[GGA-PBEsol] AsGaInN [P3m1, #156]: unit cell volume (4 atoms) = 77.10 Å³
[r²SCAN] Cl6MoNa2 [P-31m, #162]: unit cell volume = 218.2 Å³, number of atoms in the cell = 9
[PET-OMat-S (machine-learned potential)] Ag2Cs3KSb2 [Pm, #6]: unit cell volume = 336.1 Å³, number of formula units Z = 1, volume per atom = 42.02 Å³
[GGA-PBE] Ag2MgNd [Fm-3m, #225]: unit cell volume (16 atoms) = 367.0 Å³
[r2SCAN+rVV10] CuPd2Zr [Pmmn, #59]: unit cell volume (8 atoms) = 122.9 Å³, volume per atom = 15.36 Å³
[MACE-MPA-0 (machine-learned potential)] In2N4ScY [R-3m, #166]: unit cell volume (hexagonal axes) = 313.5 Å³, number of atoms in the cell = 24
[GGA-PBEsol] Ge4NiPt7 [C2/m, #12]: unit cell volume = 356.3 Å³, number of formula units Z = 2, volume per atom = 14.84 Å³
[r2SCAN+rVV10] Ir2Se3Si3 [R-3, #148]: unit cell volume (hexagonal axes, Z = 12) = 1795 Å³
[SevenNet-0 (machine-learned potential)] H4K2Mg [I4/mmm, #139]: unit cell volume (Z = 2) = 223.4 Å³
[PET-MAD-S 1.6 (machine-learned potential)] Rh2SrZn [R-3m, #166]: unit cell volume (hexagonal axes) = 262.6 Å³, number of formula units Z = 3
[r2SCAN+U] O5PuRbSr2 [Immm, #71]: unit cell volume (Z = 2) = 320.9 Å³
[BEEF-vdW] Fe3PbSb2 [P-6m2, #187]: unit cell volume (Z = 1) = 118.9 Å³, volume per atom = 19.81 Å³